Simulation summary

r2SCAN meta-GGA run on orthorhombic Nd2Cu2Hg [Cmmm, no. 65] finished: energy of formation = -0.34 eV/atom